PET-OMat-S (machine-learned potential) predicts that tetragonal TiCrC2 (P4/mmm) has a cell volume (Z = 1) of 37.55 Å³ and a volume per atom of 9.387 Å³. r2SCAN meta-GGA predicts that monoclinic K2Mg2SbBi (P21/m) has a cell volume (12 atoms) of 393.0 Å³. PET-OMat-S (machine-learned potential) predicts that cubic Gd3GaO (Pm-3m) has a cell volume of 109.0 Å³ and a number of formula units Z of 1. r2SCAN+rVV10 gives cubic PtCdBi (F-43m) a cell volume of 277.7 Å³ and a number of atoms in the cell of 12. r2SCAN+D4 predicts that CsCuZrS3 (Cmcm) has a cell volume (Z = 4) of 571.4 Å³ and a volume per atom of 23.81 Å³. vdW-DF-cx gives Tl3(OH)2Cl (C2/m) a cell volume (Z = 2) of 292.0 Å³ and a volume per atom of 18.25 Å³. r2SCAN meta-GGA gives CaAl3 (R-3m) a cell volume (hexagonal axes, Z = 9) of 729.0 Å³. r2SCAN meta-GGA gives Zr5B4 (Pnma) a cell volume of 532.8 Å³ and a number of formula units Z of 4. TPSS predicts that tetragonal Ti3W2Ru (P4/mmm) has a cell volume (6 atoms) of 91.15 Å³ and a volume per atom of 15.19 Å³. WC predicts that cubic ZrCu2Cd (Fm-3m) has a cell volume (16 atoms) of 251.2 Å³ and a volume per atom of 15.70 Å³. PBEsol+D3 predicts that rhombohedral Cd3Hg2S5 (R3m) has a cell volume (hexagonal axes) of 734.7 Å³ and a number of atoms in the cell of 30. HISS+SOC gives tetragonal K3AuI2 (I4/mmm) a cell volume of 522.3 Å³ and a number of atoms in the cell of 12. r2SCAN+rVV10 predicts that rhombohedral Al4C3 has a cell volume (hexagonal axes, 21 atoms) of 239.2 Å³ and a volume per atom of 11.39 Å³. PET-OMAD-S (machine-learned potential) gives V12Mo2SiGe (Fm-3) a cell volume of 851.9 Å³ and a number of formula units Z of 4. DFT (PBEsol) predicts that SnGe3C6 (Imm2) has a cell volume of 225.7 Å³ and a number of atoms in the cell of 20. r2SCAN meta-GGA predicts that cubic MnFe2Al (Fm-3m) (remark: not the ground state) has a cell volume (16 atoms) of 198.8 Å³.